| Compound | Space group | Method | Result |
|---|---|---|---|
| Bi2Ti4O11 | C2/c | r²SCAN | volume of the unit cell 836.4 Å³; number of formula units Z 4 |
| Zr2InAl | P4/mmm | PBEsol | unit cell volume (4 atoms) 80.00 Å³; volume per atom 20.00 Å³ |
| Hf3MoAs6 | Pmc2_1 | r2SCAN+rVV10 | volume of the conventional unit cell 1086 Å³; number of formula units Z 6; volume per atom 18.10 Å³ |
| Li2InBS4 | I-4 | r²SCAN | unit cell volume (Z = 2) 301.2 Å³; volume per atom 18.82 Å³ |
| AuI2Cl | P-42_1m | r2SCAN+rVV10 | unit cell volume (16 atoms) 527.8 Å³; volume per atom 32.99 Å³ |
| V4ZnC2Sb | P-6m2 | LDA | cell volume V 96.85 Å³; number of formula units Z 1; volume per atom 12.11 Å³ |
| RbMnF5 | P4/mmm | r2SCAN+U | unit-cell volume (7 atoms) 117.0 Å³ |
| Sr2Mg3Ga | R-3m | optB86b-vdW | volume of the conventional unit cell (hexagonal axes) 505.0 Å³; number of atoms in the cell 18 |